Calculated properties

D022 vanadium trialuminide, -1.6% strain applied along the [110] axis by DFT-r2SCAN (remark: doubtful) => DOS within ~0.2 eV of E_F 0.154 states/eV per atom
Na₂Te (sodium telluride) (space group Fm3̄m, #225), -1% strain applied along the [001] axis by GW (G0W0 from PBE) => calculated direct gap E_g,dir 3.486 eV
KUVO₆ (space group P2₁/c, #14) by DFT-r2SCAN => calculated bandgap 2.37 eV
Na₂ZnGeO₄ (space group Pc, #7) by r2SCAN, of the electrons alone, at long wavelengths => index of refraction 1.697, birefringence magnitude 0.025
SnPtS₂Se₂ (space group P2/m, #10), two-dimensional structure, number of layers: 3 by rev-vdW-DF2 => cleavage energy 0.31 J/m²
TlCuTe (space group Pnma, #62) by r2SCAN, of the electrons alone => birefringence magnitude 0.413, index of refraction 4.522
3R-copper indium oxide by DFT-r2SCAN => electron effective mass for density of states calculations 0.51 m_0, electron effective mass in the lightest direction 0.48 m_0, electron effective mass in the heaviest direction 0.58 m_0, interband spacing to the next-higher band at the electron band edge 3.78 eV, hole density-of-states effective mass 13.03 m_0, m_h* along the lightest direction 1.98 m_0
Zr₂GeTe₂ (space group R3̄m, #166) by r2SCAN+rVV10 => calculated bandgap 0.00 eV